Calculated properties

r2SCAN+U run on KCdUCl6 [P-31c] finished: field gradient Vzz (Cl) = -5.40 ×10²¹ V/m², field gradient's asymmetry (Cl) = 0.91, quadrupole coupling size (Cl) = 10.7 MHz, highest NQR line (Cl) = 6.02 MHz
r²SCAN run on Cr5Ga intermetallic [Cmmm, orthorhombic] finished: mean Bader basin volume (Cr) = 12.9 Å³, mean Bader basin volume (Ga) = 15.4 Å³